Calculated properties

We ran r2SCAN+rVV10 on cubic SrF2 (Fm-3m) and found that its unit cell volume (12 atoms) is 191.5 Å³.
When HfWGeSi3 (P4mm) is calculated with r²SCAN, the unit cell volume (Z = 1) is 90.15 Å³.
When InKS2 (P212121, #19) is calculated with r2SCAN+rVV10, the unit cell volume (Z = 4) is 442.4 Å³.
When InBi (P4/mmm, #123) is calculated with GGA-PBE, the unit cell volume is 60.62 Å³ and the number of atoms in the cell is 2.
When VAlO4 (P3121, #152) is calculated with r²SCAN, the unit cell volume (Z = 3) is 279.0 Å³.
We ran GGA-PBEsol on NiVSi4 (R-3m, #166) and found that its unit cell volume (hexagonal axes, Z = 3) is 248.7 Å³ and its volume per atom is 13.81 Å³.
When TaFeO4 (P21/c, #14) is calculated with GGA-PBEsol (remark: not the ground state), the unit cell volume (12 atoms) is 134.4 Å³.
We ran GFN1-xTB (tight binding) on Al5Ga2PAs6 (Cm, #8) and found that its unit cell volume is 621.5 Å³, its number of formula units Z is 2 and its volume per atom is 22.20 Å³.
When Sn2TeS (P4/mmm) is calculated with r²SCAN, the unit cell volume is 115.0 Å³ and the number of formula units Z is 1.
We ran HSEsol on Sn8AgTl7P8S32 (P1, #1) and found that its unit cell volume is 1369 Å³, its number of atoms in the cell is 56 and its volume per atom is 24.45 Å³.
When CdHe2TiF6 (Fm-3m, #225) is calculated with r2SCAN+D3(BJ), the unit cell volume is 543.2 Å³ and the number of atoms in the cell is 40.
When TiW3Se4Te4 (Pmm2, #25) is calculated with PBE+D3(BJ), the unit cell volume (Z = 1) is 267.5 Å³.